Computed values

We ran DFT-r2SCAN on the 99Ru Mössbauer spectrum of La₃RuTl (space group P6₃/m, No. 176) and found that its Ru isomer shift δ (vs. Ru metal) is 0.27 mm/s, its eQV_zz(Ru) is -1.32 mm/s, its principal EFG component Vzz at the Ru site is -17.0 ×10²¹ V/m² and its Ru-site field-gradient asymmetry parameter is 0.00.